a Ti₃Ga gate electrode on a-HfSiO₄ was studied in DFT-r2SCAN (remark: a learned potential made the glass), where its metal work function after separation from the dielectric equals 3.62 eV and its unrelaxed W_sep equals 1.75 J m-2. a largely disordered AuCr gate electrode on a-Al₂O₃ was studied in DFT-r2SCAN (remark: a learned potential made the glass), where its metal work function after separation from the dielectric equals 4.261 eV and its unrelaxed W_sep equals 1.996 J m-2. Within DFT-r2SCAN, a crystalline MoTiN₂ gate electrode on a-HfSiO₄ (remark: a learned potential made the glass) is found to have a metal work function after separation from the dielectric of 3.097 eV and an unrelaxed W_sep of 1.112 J m-2. a HfMn gate electrode on a-Al₂O₃ was studied in DFT-r2SCAN (remark: a learned potential made the glass), where its metal work function after separation from the dielectric equals 3.448 eV and its unrelaxed W_sep equals 3.473 J m-2.